Simulation summary

DFT-LDA gives Pb3GeSe4 (I4/mmm) a conventional cell volume (16 atoms) of 414.6 Å³.